L-antimony(III) oxyfluoride in Pnma, vacancy on the O sublattice, growth conditions giving the lowest defect formation energy; r2SCAN+rVV10 with HSE06 band edges (remark: further charges may be stable); formation energy with the Fermi level at midgap: 1.57 eV
trigonal GeSb4Se7 in P-3m1, vacancy on the Sb sublattice, 2d position, fractional coordinates 1/3, 2/3, 0.15, growth conditions that best promote this defect; r2SCAN+rVV10 with HSE06 band edges; formation energy with the Fermi level at midgap: -0.54 eV
ordered Hf0.5Zr0.5O2 in P2_1, Y dopant on a Zr site, growth conditions giving the lowest defect formation energy; r2SCAN with HSE06 band edges; formation energy with the Fermi level at midgap: -0.32 eV
triclinic scandium(III) sulfide in P-1, Zn dopant on a Sc site, 2i, frac. coords. 0.33 0.33 0, growth conditions minimizing the defect's E_form; r2SCAN with HSE06 band edges (remark: further charges may be stable); formation energy with the Fermi level at midgap: 0.99 eV
triclinic GaSe2 in P1, P dopant on a Se site, 1a site at x = 0.5, y = 0.89, z = 0.24, growth conditions giving the lowest defect formation energy; r2SCAN+rVV10 with HSE06 band edges; formation energy with the Fermi level at midgap: 0.84 eV
tetragonal indium(III) telluride in I4_1md, Sb dopant on a Te site, 8b site (0, 0.24, 0.23), under growth conditions most favorable to the defect; r2SCAN+rVV10 with HSE06 band edges; formation energy with the Fermi level at midgap: 1.20 eV
monoclinic AgLa3O6 in P2/m, O interstitial, at the chemical potentials of the host's decomposition phases; r2SCAN with HSE06 band edges; formation energy with the Fermi level at midgap: 1.74 eV
La2S3 in Pnma, Mg on La's site, site 4c at 0.26 0.25 0.96, in the growth that favours it most; r2SCAN+rVV10 with HSE06 band edges; formation energy with the Fermi level at midgap: 1.53 eV
KNaTe in Pnma, Nd on Na's site, in the growth that favours it most; r2SCAN+rVV10 with HSE06 band edges (remark: further charges may be stable); formation energy with the Fermi level at midgap: 0.14 eV
hexagonal WZnN2 in P6_3/mmc, N-on-Zn antisite defect, at the chemical potentials of the host's decomposition phases; r2SCAN with HSE06 band edges; formation energy with the Fermi level at midgap: 2.52 eV
AlSnSbO6 in P-31c, interstitial H, in the growth that favours it most; r2SCAN with HSE06 band edges; formation energy with the Fermi level at midgap: -0.67 eV
CuAuSe4 in P21/m, As on Se's site, site 2e at 0.57 0.25 0.63, in the growth that favours it most; r2SCAN with HSE06 band edges; formation energy with the Fermi level at midgap: 0.92 eV
rhombohedral ZrY2CaO6 in R3, vacancy on the Zr sublattice, growth conditions giving the lowest defect formation energy; r2SCAN with HSE06 band edges; formation energy with the Fermi level at midgap: 2.76 eV
triclinic C7H10Al3FNO12P3 in P-1, vacancy on the F sublattice, at the chemical potentials of the host's decomposition phases; r2SCAN+rVV10 with HSE06 band edges (remark: further charges may be stable); formation energy with the Fermi level at midgap: -0.20 eV
orthorhombic Ba5Sb4 in Cmce, N dopant on a Sb site, Wyckoff position 8f (0, 0.11, 0.61), at the chemical potential limit most favorable to the defect; r2SCAN+rVV10 with HSE06 band edges (remark: further charges may be stable); formation energy with the Fermi level at midgap: 2.40 eV
orthorhombic Sr3GeO in Pnma, Ge-on-O antisite defect, growth conditions giving the lowest defect formation energy; r2SCAN+rVV10 with HSE06 band edges (remark: further charges may be stable); formation energy with the Fermi level at midgap: 3.46 eV
monoclinic CaGeSiO5 in C2/c, Ca-on-Ge antisite defect, growth conditions giving the lowest defect formation energy; r2SCAN with HSE06 band edges; formation energy with the Fermi level at midgap: 3.13 eV
orthorhombic ZnSr2O3 in Pnma, La dopant on a Sr site, 4c site at fractional coordinates (0.09, 0.25, 0.22), growth optimized for forming this defect; r2SCAN with HSE06 band edges; formation energy with the Fermi level at midgap: -0.48 eV
orthorhombic ordered Hg0.25Zn0.75Te in Pmn2_1, vacancy on the Te sublattice, 2a site at x = 0, y = 0.16, z = 0.39, growth conditions giving the lowest defect formation energy; r2SCAN+rVV10 with HSE06 band edges (remark: further charges may be stable); formation energy with the Fermi level at midgap: 1.76 eV
2H-CuYO2, H in an interstitial position, growth conditions giving the lowest defect formation energy; r2SCAN with HSE06 band edges; formation energy with the Fermi level at midgap: 1.71 eV
orthorhombic SnIn2O5 in Cmcm, N dopant on an O site, 4c site at fractional coordinates (0, 0.75, 0.25), growth optimized for forming this defect; r2SCAN with HSE06 band edges; formation energy with the Fermi level at midgap: 3.13 eV
orthorhombic GaNdBaO4 in P2_12_12_1, Zr dopant on a Nd site, growth conditions giving the lowest defect formation energy; r2SCAN with HSE06 band edges; formation energy with the Fermi level at midgap: 1.39 eV
orthorhombic SmCsSiS4 in P2_12_12_1, Co dopant on a Sm site, growth conditions giving the lowest defect formation energy; r2SCAN+rVV10 with HSE06 band edges; formation energy with the Fermi level at midgap: 1.25 eV
monoclinic lithium boron nitride, vacancy on the Li sublattice, Wyckoff site 4e at 0.25, 0.51, 0.12, growth conditions giving the lowest defect formation energy; r2SCAN with HSE06 band edges (remark: further charges may be stable); formation energy with the Fermi level at midgap: 0.82 eV
tetragonal SrK2P4O12 in I-4, K interstitial, growth conditions giving the lowest defect formation energy; r2SCAN with HSE06 band edges (remark: further charges may be stable); formation energy with the Fermi level at midgap: 0.05 eV
cubic PtTbSb in F-43m, vacancy on the Pt sublattice, growth conditions giving the lowest defect formation energy; r2SCAN with HSE06 band edges; formation energy with the Fermi level at midgap: 0.45 eV
monoclinic ThSrRb2S4 in P2/m, Y dopant on a Th site, growth conditions giving the lowest defect formation energy; r2SCAN+rVV10 with HSE06 band edges; formation energy with the Fermi level at midgap: 0.15 eV
y-yttrium disilicate, F dopant on an O site, Wyckoff 4f, x = 0.33, y = 0.08, z = 0.59, most favourable chemical potentials for this defect; r2SCAN with HSE06 band edges (remark: further charges may be stable); formation energy with the Fermi level at midgap: 0.52 eV
tetragonal CdAg2O4 in I4_1/a, Cl dopant on an O site, at the chemical potentials of the host's decomposition phases; r2SCAN with HSE06 band edges (remark: further charges may be stable); formation energy with the Fermi level at midgap: 1.54 eV
orthorhombic ruthenium ditelluride, As dopant on a Te site, growth conditions giving the lowest defect formation energy; r2SCAN with HSE06 band edges (remark: further charges may be stable); formation energy with the Fermi level at midgap: 0.49 eV
tetragonal HgAg2SiS4 in I-42m, vacancy on the Hg sublattice, growth conditions giving the lowest defect formation energy; r2SCAN with HSE06 band edges; formation energy with the Fermi level at midgap: 0.99 eV
tetragonal ordered CdTe0.25Se0.25S0.5 in I-42m, vacancy on the Te sublattice, growth conditions giving the lowest defect formation energy; r2SCAN+rVV10 with HSE06 band edges (remark: further charges may be stable); formation energy with the Fermi level at midgap: 1.34 eV